DFT results

According to r²SCAN, Sc6C2NSe3 in No. 12 has a lightness (L*) of 67, a CIE 1976 a* coordinate of -2, a CIELAB b* (+ yellow, − blue) of 2 and a CIE 1976 a,b chroma of 3.
According to r²SCAN, TaCoCuGa in F-43m has an E_form of -0.14 eV atom⁻¹.
According to r²SCAN, Pd3Bi in Pmmn has an electric field gradient Vzz at Bi of -2.99 ×10²¹ V/m², a η of the EFG at Bi of 0.90, a magnitude of e²qQ/h at the Bi site of 30.6 MHz and a highest zero-field quadrupole resonance frequency of the Bi nuclei of 4.74 MHz.
At the GGA-PBEsol level, SrPtAs in No. 194 shows a density of electronic states g(E) within roughly 0.2 eV on either side of the Fermi level of 0.651 states/eV per atom, an orientationally averaged unscreened plasma frequency of 4.710 eV, an ωp (basal plane) of 5.661 eV, a c-axis Drude plasma frequency of 1.567 eV, a direction-averaged resistivity scaling figure of merit (ρ0λ) of 14.66 10⁻¹⁶ Ω m² and a (ρλ)_ab of 10.48 10⁻¹⁶ Ω m².
At the r²SCAN level, EuCuOSe in P4/nmm shows a Eu magnetic moment of 6.14 μB, a Cu magnetic moment of -0.05 μB, an O magnetic moment of -0.10 μB and a Se magnetic moment of -0.04 μB.
According to r²SCAN, the (100) surface of TaW3B4 in No. 8 (remark: on the first side of (100), N next to Ta, H to B and Ta) has an activation barrier Ea for NH3(ads) dissociation calculated with the r2SCAN functional of 1.36 eV, a r2SCAN NH3(g) dissociative chemisorption barrier of 0.26 eV, a r2SCAN dissociative adsorption energy of NH3 (adjacent fragments) of -0.20 eV and an energy of the NH3 dissociation transition state with the r2SCAN functional of 0.26 eV.
According to r²SCAN, ScSe2 in No. 12 has a ratio of bulk to shear moduli (K/G) of 2.25, a P-wave velocity VP of 4.73 km/s, a shear sound velocity of 2.50 km/s, a mean sound velocity vm of 2.79 km/s, a Debye temperature of 292 K and a glass limit of κ_lat of 0.67 W/(m K).
According to r²SCAN+SOC, Ag2ThAu2Se4 in No. 12 has a density of electronic states g(E) within roughly 0.2 eV on either side of the Fermi level of 0.077 states/eV per atom.
According to r²SCAN+U, SrCu2F6 in C2/m has a nearest-neighbour Cu–F distance of 1.90 Å and a nearest-neighbour Sr–F distance of 2.42 Å.
According to r²SCAN with HSE06 band edges, Si vacancy in ZnGa2SiAs4 in I-42m has a (2+/0) CTL above the VBM of 0.36 eV, a (2+/0) CTL below the CBM of 1.31 eV, a (0/2-) CTL above the VBM of 1.03 eV, a (0/2-) CTL below the CBM of 0.65 eV, a (2-/3-) CTL above the VBM of 1.12 eV and a (2-/3-) CTL below the CBM of 0.56 eV.
According to GGA-PBEsol, AuP2 in No. 14 has a Voigt–Reuss–Hill shear modulus of 36.41 GPa, an aggregate Young's modulus Y (VRH) of 91.62 GPa, a Voigt-Reuss-Hill Poisson ratio ν_VRH of 0.258, a longitudinal sound velocity vl (polycrystalline) of 3.796 km/s and a polycrystalline shear wave velocity of 2.168 km/s.
At the PET-MAD-S 1.6+D3(BJ) (machine-learned potential) level, CaSrSTe in No. 160 (remark: without LO-TO splitting) shows a top zone-centre optical mode of 228 cm⁻¹.